Within r²SCAN shifted to the HSE06 gap, YAuOS (P222$_{1}$) is found to have a n$_{∞}$ of 2.32, an optical dielectric constant of 5.37, a refractive index n (λ = 589 nm) of 2.44, a static electronic birefringence of 0.051, a birefringence Δn at 589 nm of 0.027 and an Abbe no. of 14.
RbKTi4(PO4)6 (R-3) was studied in r²SCAN shifted to the HSE06 gap, where its n$_{∞}$ equals 1.82, its optical dielectric constant equals 3.32, its refractive index n (λ = 589 nm) equals 1.87, its static electronic birefringence equals 0.028, its birefringence Δn at 589 nm equals 0.030 and its Abbe no. equals 23.